{"compound": "NaBa₂Pt₃", "space_group": "No. 166", "method": "rev-vdW-DF2", "cell volume V (hexagonal axes) [Å³]": 405.0, "number of atoms in the cell": 18, "volume per atom [Å³]": 22.50}